DFT results

- C14 ScMn2 (P63/mmc): HSE06+D3 total spin moment 0.02 μB per formula unit